DFT results

[PBEsol+DMFT at 600 K with a fixed double counting, paramagnetic] Co₂Cs₂O₅ [R3̄m, rhombohedral], double counting: fixed, kelvin: 600: DMFT mass enhancement = 2.9, DMFT Sommerfeld coefficient C_el/T per formula unit = 101.2 mJ/(mol K²), maximum single-axis long-lived local moment of the paramagnetic phase from DMFT = 1.5 μB, largest single-axis instantaneous local moment from dynamical mean-field theory = 2.14 μB
[PBEsol+DMFT at 600 K, paramagnetic] Ba₂MoO₄ [I4/mmm, tetragonal]: DMFT mass enhancement = 2.4, DMFT Sommerfeld coefficient C_el/T per formula unit = 18.2 mJ/(mol K²), largest single-axis instantaneous local moment from dynamical mean-field theory = 1.95 μB, maximum single-axis long-lived local moment of the paramagnetic phase from DMFT = 1.1 μB, band gap of the paramagnetic state from DMFT = 0.0 eV